DFT results

When the titanium aluminum nitride Ti2AlN (space group P6_3/mmc, #194) ([0001] axis strained uniaxially by +1.6%) is calculated with PET-OMat-S (machine-learned potential), the volume per atom is 13 Å³ per atom.
We ran r²SCAN+U on the barium vanadium oxide Ba2VO4 (space group Pnma, #62) and found that its Weiss temperature is 1.6 K.